DFT results

Crystal & Symmetry & Theory & Remark & Result \\
\hline
glassy Co$_{0.79}$Hf$_{0.15}$Mo$_{0.06}$ & - & r2SCAN meta-GGA & a learned potential made the glass & vibrational entropy at 300 K 3.86 k_B per atom; zero-point energy 33.3 meV/atom \\
AuHfPd$_{4}$ & #216 & PBEsol+DMFT & - & electronic heat capacity coefficient γ 6.210 mJ/(mol K²) \\